Simulation summary

* Cs2AlU3O12 [R-3m]: r2SCAN meta-GGA principal component of the electric field gradient at the cesium site 1.46 ×10²¹ V/m², electric field gradient asymmetry η at the cesium nucleus 0.00, Cs NQCC (absolute value) 0.121 MHz, maximum cesium nuclear quadrupole resonance (NQR) frequency 0.026 MHz, principal component of the electric field gradient at the aluminum site 0.30 ×10²¹ V/m², electric field gradient asymmetry η at the aluminum nucleus 0.00
* TmSnGe [Cmcm]: r2SCAN meta-GGA principal component of the electric field gradient at the tin site -16.2 ×10²¹ V/m², electric field gradient asymmetry η at the tin nucleus 0.13, principal component of the electric field gradient at the germanium site -10.9 ×10²¹ V/m², electric field gradient asymmetry η at the germanium nucleus 0.74, Ge NQCC (absolute value) 51.8 MHz, maximum germanium nuclear quadrupole resonance (NQR) frequency 8.24 MHz